DFT results

| Crystal | Space group | Case | Method | Remark | E_surf with the bulk solid and H2 molecules as reference states [J m-2] |
|---|---|---|---|---|---|
| (100)-oriented ordered Si0.5Sn0.5 surface | No. 53 | 4.2 Å thick hydrogen-passivated film | LDA | doubtful: it includes the strain energy of another functional's geometry | 0.083 |